Computed values

DFT (r2SCAN) predicts that Al2 Co1 Fe1 Ir2 Zr2 (#115) has a volume of the unit cell of 119.6 Å³, a number of atoms in the cell of 8 and a volume per atom of 14.95 Å³.

DFT (PBE) gives LiMn3Fe3P4 (P-6m2) a unit-cell volume of 129.8 Å³ and a number of atoms in the cell of 11.